Simulation summary

- VP2O7 [P21, no. 4]: PBE+U (remark: the magnetic order is undecided) magnetic moment 1.0 μB per formula unit
- SrMgSn [Pnma]: DFT-r2SCAN magnetic moment 0.00 μB per formula unit
- Cs2CuO2 [I4/mmm, no. 139]: DFT-r2SCAN magnetic moment 0.00 μB per formula unit
- La5Ni2Ag [I4/mcm, no. 140]: DFT-r2SCAN magnetic moment 1.4 μB per formula unit
- Ba3La4O9 [R3]: r2SCAN0 magnetic moment 0.00 μB per formula unit
- LiMn3Cr2O8 [P1]: r2SCAN+U (remark: the magnetic order is undecided) magnetic moment 8.00 μB per formula unit
- Ni4Pd11In [I4/mmm, no. 139]: DFT-r2SCAN magnetic moment 6.30 μB per formula unit
- Ta2WO7 [P2/c, no. 13]: r2SCAN+rVV10 magnetic moment 0.00 μB per formula unit